r2SCAN meta-GGA predicts that Sn2OF5 (C2) has a current spin polarisation (positive for majority spin) of 0.00 %, a ħω_p (minimum over directions) of 3.01 eV, a highest Drude plasma frequency along any direction of 3.86 eV, an electron mean free path–resistivity product λρ_0 of 31.9 10⁻¹⁶ Ω m², a ρ0λ along the optimal transport axis of 26.2 10⁻¹⁶ Ω m² and a resistivity times electron mean free path along the axis where the product is largest of 37.1 10⁻¹⁶ Ω m².
r2SCAN meta-GGA gives YScTi (P6₃/mmc) a current spin polarisation (positive for majority spin) of 0.00 %, a ħω_p (minimum over directions) of 0.89 eV, a highest Drude plasma frequency along any direction of 1.92 eV, an electron mean free path–resistivity product λρ_0 of 33.0 10⁻¹⁶ Ω m², a ρ0λ along the optimal transport axis of 24.7 10⁻¹⁶ Ω m² and a resistivity times electron mean free path along the axis where the product is largest of 101.1 10⁻¹⁶ Ω m².
r2SCAN meta-GGA predicts that Ni3Zn4 (P63/m) has a current spin polarisation (positive for majority spin) of 0.00 %, a ħω_p (minimum over directions) of 4.49 eV, a highest Drude plasma frequency along any direction of 5.74 eV, an electron mean free path–resistivity product λρ_0 of 10.1 10⁻¹⁶ Ω m², a ρ0λ along the optimal transport axis of 8.0 10⁻¹⁶ Ω m² and a resistivity times electron mean free path along the axis where the product is largest of 11.7 10⁻¹⁶ Ω m².